crystal  space group  method  orientation-averaged CLTE at 300 K calculated with r²SCAN+U [×10⁻⁶ K⁻¹]  mean linear thermal expansion coefficient from 300 to 1000 K calculated with r2SCAN+U [×10⁻⁶ K⁻¹]  r2SCAN+U Grüneisen parameter γ at 300 K  αK_T at 300 K from r²SCAN+U [MPa/K]
TiMn2O6  #136  r2SCAN+U, quasi-harmonic to first order  5.1  6.7  1.16  3.53